| Formula | Symmetry | Theory | Result |
|---|---|---|---|
| PdAu$_{19}$Tl$_9$PbAs$_4$P$_{16}$ | No. 6 | r²SCAN | cell volume V 1095 Å³; number of atoms in the cell 50; volume per atom 21.90 Å³ |
| TaRu3 | R-3m | r²SCAN | cell volume V (hexagonal axes) 522.7 Å³; number of atoms in the cell 36 |
| ScPd$_2$Sb | No. 225 | r²SCAN | cell volume V (Z = 4) 283.2 Å³ |
| SrOs$_2$P$_2$ | No. 139 | r²SCAN+rVV10 | cell volume V (10 atoms) 184.0 Å³ |